First-principles data

1. GeTeF6 in #148, pressure: 15 GPa: WC computed smallest direct gap 2.266 eV
2. CsNaHfS3 in #63: HSE06 computed E_g 2.93 eV
3. Hf2ReRh in #123, same cell size and shape as Hf2MnRh: r²SCAN c13 173.1 GPa, c33 427.8 GPa, c44 97.62 GPa, VRH Poisson's ratio 0.318, isotropic aggregate V_P 4.991 km s⁻¹, polycrystalline shear wave velocity 2.579 km s⁻¹
4. Hf2V2C3N in R-3m: r²SCAN bulk modulus B_0 272 GPa
5. C10H20Cl2CuN4O10 in P-1: r2SCAN+rVV10 shear modulus 8.0 GPa, Young's modulus E 21.3 GPa, Poisson ratio (ν) 0.33, theoretical density 1.90 g cm⁻³, incompressibility K 17.7 GPa, universal elastic anisotropy index 3.0
6. PtHf7V8W4O48 in P1: r²SCAN formation energy from the elements -2.77 eV atom⁻¹
7. NiTiAsO6 in P-31c: r2SCAN+U average atomic basin volume of nickel from Bader analysis 8.9 Å^3, average atomic basin volume of titanium from Bader analysis 6.8 Å^3, average atomic basin volume of arsenic from Bader analysis 5.8 Å^3, average atomic basin volume of oxygen from Bader analysis 11.5 Å^3
8. Ba2HfTaO6 in Fm-3m: r²SCAN NN Ta–O separation 2.03 Å, NN Hf–O separation 2.10 Å, NN Ba–O separation 2.92 Å